DFT results

Within HSE06 hybrid DFT, the B interstitial in non-crystalline HfO2 (site average) (remark: this method missed its lab check; a learned potential made the glass) is found to have a vertical transition level (+2 → +3) relative to the valence band maximum of 1.97 eV, a vertical defect level below Ec, charge state +2 to +3 of 3.69 eV, a vertical transition level (+1 → +2) relative to the valence band maximum of 1.24 eV and a vertical defect level below Ec, charge state +1 to +2 of 4.42 eV. TmMgGa (P-62m, #189) was studied in r2SCAN meta-GGA, where its modulus of rigidity equals 56.6 GPa, its tensile modulus equals 133 GPa, its Poisson's ratio ν equals 0.17, its ρ_calc equals 6.74 g/cm^3, its bulk modulus B equals 67.6 GPa and its universal elastic anisotropy index equals 0.20.